Computed values

When the Zr4SbAsP2 (0001) surface (P-6m2) (terminated by half a plane of Sb over Zr) is calculated with DFT-r2SCAN, the displacement of surface antimony atoms away from the middle of the slab is 0.05 Å. When the CaAl2As2O7 (10-11) surface (R32) (terminated by half a plane of Ca over O) is calculated with DFT-r2SCAN, the displacement of surface calcium atoms away from the middle of the slab is -0.42 Å. We ran DFT-r2SCAN on the (110) surface of CaGaN (P4/nmm) (ending in CaGaN over CaGaN) and found that its displacement of surface calcium atoms away from the middle of the slab is -0.04 Å, its displacement of surface gallium atoms away from the middle of the slab is 0.04 Å and its displacement of surface nitrogen atoms away from the middle of the slab is -0.07 Å. We ran DFT-r2SCAN on the Na5VO5 (010) surface (Pbcm) (terminated by O over O and 3 Na) and found that its displacement of surface oxygen atoms away from the middle of the slab is -0.05 Å.